DFT results

[r2SCAN with HSE06 band edges] Al2MoO6 (P42/mnm), Al on Mo's site, in the growth that favours it most (remark: further charges may be stable): ΔHf (EF = E_VBM + Eg/2) = 3.84 eV
[r2SCAN with HSE06 band edges] KTaS5 (P21/c), N on S's site, site 4e at 0.11 0.73 0.74, in the growth that favours it most: ΔHf (EF = E_VBM + Eg/2) = 2.51 eV
[r2SCAN with HSE06 band edges] corundum-type In2O3 (R-3c), In vacancy, in the growth that favours it most (remark: further charges may be stable): ΔHf (EF = E_VBM + Eg/2) = 5.79 eV
[r2SCAN+rVV10 with HSE06 band edges] zinc-blende InSb, vacancy on the In sublattice (V_In), in the growth that favours it most (remark: further charges may be stable): ΔHf (EF = E_VBM + Eg/2) = 1.98 eV